{"formula": "SrMg2Au2Zn2", "sg": "R-3m", "xc": "r²SCAN", "interband contribution to ε2 at 3 eV": 7.6, "interband contribution to ε2 at 5 eV": 4.7}
{"formula": "Zn4P6N12S", "sg": "I-43m", "case": "N on Zn's site, in equilibrium with the phases into which the crystal would decompose", "xc": "r²SCAN with HSE06 band edges", "energy of formation for net charge +2 with the electron chemical potential at the VBM [eV]": 4.57, "energy of formation for net charge +1 with the electron chemical potential at the VBM [eV]": 5.74, "energy of formation for net charge 0 with the electron chemical potential at the VBM [eV]": 7.47, "energy of formation for net charge -1 with the electron chemical potential at the VBM [eV]": 9.45}
{"formula": "YCuSe2", "sg": "P3m1", "xc": "r²SCAN", "highest LO frequency of the IR-active modes [1/cm]": 246}
{"formula": "RbLaF4", "sg": "Pnma", "xc": "r²SCAN", "√⟨u²⟩ per Cartesian component for Rb at 298 K [Å]": 0.120, "√⟨u²⟩ per Cartesian component for La at 298 K [Å]": 0.081, "√⟨u²⟩ per Cartesian component for F at 298 K [Å]": 0.112}
{"formula": "ordered CdTe0.875Se0.125", "sg": "F-43m", "case": "Te 3d5/2 core level", "xc": "HSE", "EB referred to the valence-band maximum (VBM) [eV]": 568.80}
{"formula": "Li3C2Br", "sg": "Cm", "xc": "diffusion Monte Carlo on cohesion (with LDA's fixed nodes, against r²SCAN)", "ΔE_coh (DMC − DFT) [eV per atom]": 0.07}
{"formula": "cubic NdMg2 (110) deposited on rhombohedral AlF3 (11-20)", "xc": "r²SCAN+rVV10", "remark": "this method failed a lab check: work of separation", "work of separation (WoS) [J/m^2]": 0.878}
{"formula": "Ba3Sr3NbO8", "sg": "R-3m", "case": "at 300 K", "xc": "r²SCAN", "remark": "metallic, and in good metals electrons carry most of the heat; the lattice part leaves out scattering by electrons, so may be too high", "lattice thermal conductivity κL [W m-1 K-1]": 1.4, "isotopically pure κph [W m-1 K-1]": 1.4, "phonon thermal conductivity κph in grains of size 100 nm [W m-1 K-1]": 1.2, "lattice contribution to the thermal diffusivity [mm²/s]": 0.72, "CV/V [MJ/(m³ K)]": 1.92, "heat-capacity-weighted mean anharmonic linewidth relative to frequency (%)": 6.2}